Computed values

The (01-12) surface of Y2Fe17C3 in R-3m (ending in Fe3C over 3 Fe) was studied in r2SCAN, where its vacuum work function equals 4.13 eV.

Ta<sub>4</sub>NbMo<sub>5</sub>(110) surface in P4/mmm, No. 123 (6.8 Å slab) was studied in PBEsol, where its vacuum work function equals 4.71 eV.

Within LDA, Heusler TiCo<sub>2</sub>Al(110) surface (4.1 Å slab) is found to have a vacuum work function of 4.59 eV.

Within r2SCAN, the (11-24) surface of ZrTaB4 in P6/mmm is found to have a vacuum work function of 4.00 eV.

Within r²SCAN+rVV10, Pt<sub>2</sub>Te<sub>3</sub>(0001) surface in R-3m, No. 166 (Te termination above Pt, Te and Te) is found to have a vacuum work function of 4.67 eV.

The (013) surface of NiIr2 in Immm (no spin) was studied in r2SCAN, where its vacuum work function equals 5.54 eV.

A nanosheet of Hf<sub>2</sub>VS<sub>4</sub>Te<sub>2</sub> was studied in r2SCAN, where its vacuum work function equals 5.77 eV.

Within r2SCAN, Y<sub>4</sub>RhZn<sub>2</sub>Al(0001) surface in R-3m, No. 166 (Y termination above Rh) is found to have a vacuum work function of 2.67 eV.

Within HSE06, a (0001) film of InSn3 (about 11 Å thick, with Ga for the outermost In) is found to have a vacuum work function of 4.14 eV.

HfTi<sub>2</sub>Nb<sub>4</sub>Mo(11-20) surface in R3m, No. 160 was studied in r2SCAN, where its vacuum work function equals 4.46 eV.

Within r2SCAN, Y<sub>2</sub>IrPtIn<sub>4</sub>(010) surface in Amm2, No. 38 (Y<sub>2</sub>IrPtIn<sub>4</sub> termination above Y<sub>2</sub>IrPtIn<sub>4</sub>) is found to have a vacuum work function of 4.11 eV.

Sc<sub>6</sub>IrSb<sub>2</sub>(11-20) surface in P-62m, No. 189 (Sc termination above 2 Sc) was studied in r2SCAN, where its vacuum work function equals 3.12 eV.

Mg<sub>2</sub>Y<sub>6</sub>C(001) surface in C2/m, No. 12 (22.7 Å slab) was studied in r2SCAN, where its vacuum work function equals 3.73 eV.

Within r2SCAN, W<sub>2</sub>RhIr<sub>5</sub>(001) surface in Amm2, No. 38 (2 Ir termination above WRh) is found to have a vacuum work function of 5.13 eV.

BiPtTeO<sub>6</sub>(10-13) surface in P-31c, No. 163 (O termination above TeO<sub>2</sub>) was studied in r2SCAN, where its vacuum work function equals 4.83 eV.

CaCu<sub>3</sub>Co<sub>4</sub>O<sub>12</sub>(110) surface in Im-3, No. 204 (2 O termination above O) was studied in r²SCAN+U, where its vacuum work function equals 6.55 eV.

Hf<sub>4</sub>AlC<sub>2</sub>Te(11-20) surface in P-6m2, No. 187 (6.7 Å slab) was studied in optB88-vdW, where its vacuum work function equals 3.87 eV.

Within BLYP, the (001) surface of CaNi4Ge6 in I-42m (13.1 Å film) is found to have a vacuum work function of 3.98 eV.

Within r2SCAN, the (001) surface plane of Ta<sub>2</sub>Si (ditantalum silicide) in Pnma, No. 62 is found to have a vacuum work function of 4.43 eV.

Within PBEsol, FeNi<sub>5</sub>(110) surface in P4/mmm, No. 123 (3.5 Å slab) is found to have a vacuum work function of 5.00 eV.

Within BEEF-vdW, the (100) surface of U2Ni2Sn in P4/mbm (13.3 Å film) (remark: doubtful) is found to have a vacuum work function of 3.67 eV.

Within r2SCAN, the (11-20) surface of LiSrZnF6 in P312 (7.7 Å film) is found to have a vacuum work function of 8.89 eV.

Within r2SCAN, Ti<sub>3</sub>C<sub>2</sub> MXene(0001) surface in P6<sub>3</sub>/mmc, No. 194 is found to have a vacuum work function of 4.71 eV.

Y<sub>2</sub>RuZn<sub>4</sub>(110) surface in P4/nmm, No. 129 (a half layer of YZn<sub>2</sub> termination above Zn) was studied in r2SCAN, where its vacuum work function equals 3.06 eV.

TaFe<sub>2</sub>B<sub>2</sub>(213) surface in I4/mmm, No. 139 was studied in r2SCAN, where its vacuum work function equals 4.65 eV.

Sc<sub>2</sub>MgO(0001) surface in R-3m, No. 166 (Mg termination above Sc) was studied in r2SCAN, where its vacuum work function equals 3.84 eV.

The (112) surface of Sc2CuGa8 in P4/mmm was studied in r2SCAN, where its vacuum work function equals 4.24 eV.

Within r2SCAN, the (01-12) surface of Ti2AlC in R3m (ending in Al over Ti) is found to have a vacuum work function of 3.81 eV.

Within r2SCAN, ZnPtSbO<sub>6</sub>(10-13) surface in P-31c, No. 163 (a half layer of O termination above O, PtO, a half layer of O and SbO) is found to have a vacuum work function of 7.26 eV.

Within r2SCAN, the (112) surface of Ta2CoB2 in Immm is found to have a vacuum work function of 4.56 eV.

MgCu<sub>2</sub> Laves phase(111) surface (Mg termination above Cu) was studied in r2SCAN, where its vacuum work function equals 3.92 eV.

The (100) surface of Fe2PdNi in I4/mmm (5.4 Å film) was studied in PBEsol, where its vacuum work function equals 4.74 eV.